With r2SCAN+rVV10, we obtain for C2H10N2O12S4Zn3 (C2/c, no. 15) an in-plane electron effective mass of 5.6 m_0, a conduction-band density-of-states effective mass of 6.6 m_0, an effective conduction band density of states (300 K) of 4.3e+20 cm^-3, an E_CB2 − E_CB1 of 0.00 eV, a hole eff. mass of 7.4 m_0 and an in-plane hole effective mass of 21 m_0.
Calculations on lithium platinum bromide (LiPtBr4) (P2_1/c, no. 14) with r2SCAN+rVV10 yield an in-plane electron effective mass of 6.0 m_0, a conduction-band density-of-states effective mass of 8.1 m_0, an effective conduction band density of states (300 K) of 5.8e+20 cm^-3, an energy separation to the next conduction band of the same spin of 0.00 eV, a hole eff. mass of 9.8 m_0 and an in-plane hole effective mass of 7.7 m_0.
Calculations on Bi(HF)(BF4)2F (P2_1/m, no. 11) with r2SCAN+rVV10 yield an in-plane electron effective mass of 2.4 m_0, a conduction-band density-of-states effective mass of 6.3 m_0, an effective conduction band density of states (300 K) of 4e+20 cm^-3, an E_CB2 − E_CB1 of 0.12 eV, a hole eff. mass of 5.7 m_0 and an in-plane hole effective mass of 5.3 m_0.
With r2SCAN+rVV10, we obtain for lithium gold bromide (LiAuBr4) (P2_1/c, no. 14) an in-plane electron effective mass of 1.2 m_0, a conduction-band density-of-states effective mass of 1.3 m_0, an effective conduction band density of states (300 K) of 3.9e+19 cm^-3, an E_CB2 − E_CB1 of 0.51 eV, a hole eff. mass of 1.5 m_0 and an in-plane hole effective mass of 1.2 m_0.
With r2SCAN+rVV10, we obtain for RbBr·H2O (Pmma, no. 51) an in-plane electron effective mass of 0.46 m_0, a conduction-band density-of-states effective mass of 0.45 m_0, an effective conduction band density of states (300 K) of 7.5e+18 cm^-3, an E_CB2 − E_CB1 of 1.68 eV, a hole eff. mass of 4.3 m_0 and an in-plane hole effective mass of 3.4 m_0.
Calculations on YAtCl2 (C2/m) with r2SCAN+rVV10 yield an in-plane electron effective mass of 0.92 m_0, a conduction-band density-of-states effective mass of 1.0 m_0, an effective conduction band density of states (300 K) of 2.5e+19 cm^-3, an E_CB2 − E_CB1 of 0.32 eV, a hole eff. mass of 5.9 m_0 and an in-plane hole effective mass of 13 m_0.
Calculations on InSI (Pmmn) with r2SCAN+rVV10 yield an in-plane electron effective mass of 0.37 m_0, a conduction-band density-of-states effective mass of 0.77 m_0, an effective conduction band density of states (300 K) of 1.7e+19 cm^-3, an E_CB2 − E_CB1 of 0.39 eV, a hole eff. mass of 0.57 m_0 and an in-plane hole effective mass of 0.45 m_0.
With r2SCAN+U+rVV10, we obtain for vanadium chloride (V3Cl8) (C2/m, no. 12) an in-plane electron effective mass of 4.8 m_0, a conduction-band density-of-states effective mass of 8.2 m_0, an effective conduction band density of states (300 K) of 5.8e+20 cm^-3, an energy separation to the next conduction band of the same spin of 0.15 eV, an energy separation to the opposite-spin conduction band minimum of 1.74 eV and a hole eff. mass of 12 m_0.